Calculations on BeZnSe2 (beryllium zinc selenide) [No. 160] (biaxial ε∥ = +0.5%, (0001) plane) with GGA-PBEsol yield a lowest optical phonon at the zone centre (negative if imaginary) of 72.57 cm⁻¹, a mean lattice thermal conductivity at 300 K of 22.10 W/(m K), a lattice thermal conductivity across the c axis at 300 K of 23.77 W/(m K), a lattice thermal conductivity along the c axis at 300 K of 18.77 W/(m K) and a mean lattice thermal conductivity at 300 K with a single isotope of each element of 24.32 W/(m K). With HSE03, we obtain for MgO6Sr2Te [No. 123] (at 2 GPa) a calculated smallest direct gap of 0.587 eV.